Simulation summary

Crystal	Space group	Theory	Result
Al$_{8}$Fe$_{4}$Tb	I4/mmm, #139	r2SCAN	plasma energy 3.93 eV; √⟨v_F²⟩ 4.27 ×10⁵ m/s; ρ·λ 15.5 ×10⁻¹⁶ Ω m²; minimum unscreened plasma frequency 3.03 eV; max. plasma freq. 4.31 eV; ρ × λ (best axis) 13.0 ×10⁻¹⁶ Ω m²
CaPd4Si12	Im-3	r2SCAN	mean atoms-in-molecules (AIM) charge on Ca 1.44 e; mean atoms-in-molecules (AIM) charge on Pd -1.12 e; mean atoms-in-molecules (AIM) charge on Si 0.25 e